1. B2 IrAl in Pm-3m, at 5 GPa: GGA-PBE mean coefficient of linear thermal expansion at T = 300 K 7.499 ppm/K, Grüneisen parameter at 300 K 2.049, Cp(300 K) 45.48 J/(mol K), entropy at 298.15 K 54.86 J/(mol K)